InGaAs<sub>2</sub>(100) [zincblende (110)]/AlInAs<sub>2</sub>(112) [zincblende (110)] junction, coincidence cell 4; r²SCAN+rVV10 with HSE06 band edges (remark: not checked against measurements); valence offset (film less substrate): 0.31 eV; conduction offset (film less substrate): -0.53 eV
Fe<sub>5</sub>Ti<sub>3</sub>O<sub>12</sub> (space group P1); r²SCAN+U shifted to the HSE06 gap; calculated onset above band gap: 0.09 eV; onset of direct absorption at 10 per μm: 1.90 eV; direct absorption at 589 nm: 2.4 per μm; efficiency of an ideal solar cell 0.5 μm thick by direct absorption: 25.4 %
Mg3La3Pt2Pd (space group P-62m); SCAN; density of states within about 0.2 eV of the Fermi level: 0.733 states/eV per atom
Sc3ZnN (space group Cmcm), (110) surface, 6.3 Å film; HISS (remark: doubtful: it includes the strain energy of another functional's geometry); surface energy: 1.49 J/m²
Ti5NiSb2 (space group I4/mcm); DFT-r2SCAN; resistivity times mean free path along worst axis: 32.1 ×10⁻¹⁶ Ω m²; spin polarisation of current: 1 %
silver perrhenate scheelite, (213) surface; the study of adsorption in HSE06+D4 (starting from r²SCAN's structures); adsorption energy of CO by HSE06+D4: -0.61 eV
BN (space group Fmm2), +4.5% shear strain between [001] and [100]; rVV10; calculated band gap: 3.39 eV; vs observed: unstrained BN (hexagonal, P63/mmc): band gap 5.95 eV (single crystal, direct)
ScCo3Al2 (space group P4/mmm); PBEsol+SOC; calculated band gap: 0.00 eV